The (010) surface of Y2Cr2C3 [C2/m] (6.7 Å film) was studied in r²SCAN, where its DOS near EF (about ±0.2 eV) equals 0.590 states/eV per atom.
Within GGA-PBEsol, Fe7MnN2 [I4/mmm, tetragonal] (remark: not the ground state) is found to have a DOS near EF (about ±0.2 eV) of 1.229 states/eV per atom, a near-EF spin polarization of -31.72 % and a maximum atom-resolved spin moment of 2.990 μ_B.
Ni2Mo3W3 [P4mm, tetragonal] was studied in GGA-PBEsol, where its DOS near EF (about ±0.2 eV) equals 0.806 states/eV per atom, its arithmetic mean of the Voigt and Reuss shear moduli equals 87.58 GPa, its VRH Young's modulus equals 237.8 GPa, its single-crystal elastic constant C11 equals 326.4 GPa, its single-crystal elastic constant C12 equals 261.1 GPa and its single-crystal elastic constant C13 equals 251.1 GPa.
Within r²SCAN, TiNb2Ru4Al [R-3m] is found to have a DOS near EF (about ±0.2 eV) of 0.359 states/eV per atom, an arithmetic mean of the Voigt and Reuss shear moduli of 120.1 GPa, a VRH Young's modulus of 309.6 GPa, a single-crystal elastic constant C11 of 402.4 GPa, a single-crystal elastic constant C12 of 160.8 GPa and a single-crystal elastic constant C13 of 171.5 GPa.